Computed values

r2SCAN gives ScZr4Ru (C2/m) a modulus of the ruthenium nuclear quadrupole coupling e²Qq/h of 86.4 MHz and a highest zero-field quadrupole resonance frequency of the Ru nuclei of 25.7 MHz.
r2SCAN gives Ge1 Hf1 Sc3 Si7 (Pmm2, No. 25) a K_0 of 101 GPa.